DFT results

r²SCAN run on Y2TaIr4Ge3 [P-4m2, #115] finished: electric field gradient (EFG) V_zz at yttrium nuclei = 2.02 ×10²¹ V/m², η_Q(Y) = 0.93, electric field gradient (EFG) V_zz at tantalum nuclei = 2.45 ×10²¹ V/m², η_Q(Ta) = 0.00, modulus of the tantalum nuclear quadrupole coupling e²Qq/h = 187 MHz, highest NQR transition frequency for Ta = 40.2 MHz
r²SCAN with HSE06 band edges run on Zn3BeO4 [Pmn21], Be vacancy finished: ZPL for capture of a valence-band hole (initial charge state -2) = 2.01 eV, relaxation energy E_rel (hole capture, initial charge -2) = 0.33 eV, luminescence band maximum for radiative capture of a hole by the defect with charge -2 = 1.68 eV, FWHM at 300 K of the luminescence from hole capture by a centre of charge -2 = 0.31 eV
MACE-MPA-0 (machine-learned potential) run on CdSnAsSb [Cc, #9] finished: bulk elastic modulus = 41 GPa
r²SCAN run on CaNiGa [Pnma, #62] finished: electric field gradient (EFG) V_zz at calcium nuclei = 1.37 ×10²¹ V/m², η_Q(Ca) = 0.13, modulus of the calcium nuclear quadrupole coupling e²Qq/h = 1.35 MHz, highest NQR transition frequency for Ca = 0.289 MHz, electric field gradient (EFG) V_zz at nickel nuclei = 1.88 ×10²¹ V/m², η_Q(Ni) = 0.04
HSE run on TlErSe2 [R-3m], holes finished: peak relaxation-time-normalized power factor at 300 K = 2.5 ×10¹⁰ W/(m K² s), peak relaxation-time-normalized power factor at 600 K = 6.7 ×10¹⁰ W/(m K² s), peak relaxation-time-normalized power factor at 900 K = 12 ×10¹⁰ W/(m K² s)
r²SCAN run on BaSr2Al5 [P63/mmc, #194] finished: wavelength of the reflectance dip = 390 nm, reflectivity at the dip wavelength = 49 %
GGA-PBEsol run on TaNi [P21/m] finished: lowest zone-centre optic mode frequency (negative when imaginary) = 79.56 cm⁻¹, λ = 0.650, 300 K electron mean free path = 2.895 nm
r²SCAN run on AgAu2 [Cmcm, #63] finished: electric field gradient (EFG) V_zz at silver nuclei = -1.24 ×10²¹ V/m², η_Q(Ag) = 0.28